Computed values

[HSE06 + SOC] CdBaAsF (P4/nmm), mobile electrons: (PF/τ)_max (300 K) = 3.4 ×10¹⁰ W/(m K² s), (PF/τ)_max (600 K) = 12 ×10¹⁰ W/(m K² s), (PF/τ)_max (900 K) = 28 ×10¹⁰ W/(m K² s)
[EAM (force field)] NiW7 (I4/mmm) (remark: without LO-TO splitting): highest Γ-point phonon frequency = 226 cm^-1